Task: estimate the DFT-r2SCAN result for monoclinic ZnNi4Co2 (C2/m).
Answer: nearest-neighbour Co–Co distance 2.40 Å, shortest Co–Ni distance 2.41 Å and shortest Ni–Zn distance 2.47 Å

Q: What does DFT-r2SCAN give for hexagonal Sn2K (P63/mmc)?
A: The nearest-neighbour Sn–Sn distance is 3.18 Å and the shortest K–Sn distance is 3.75 Å.

Q: What does r2SCAN+rVV10 give for Eu2Cl5 (C2/c)?
A: The shortest Eu–Cl distance is 2.78 Å.

Task: estimate the r2SCAN+U result for TlBe2NpCl8 (R-3).
Answer: shortest Be–Cl distance 1.93 Å, shortest Np–Cl distance 2.77 Å and shortest Tl–Cl distance 3.58 Å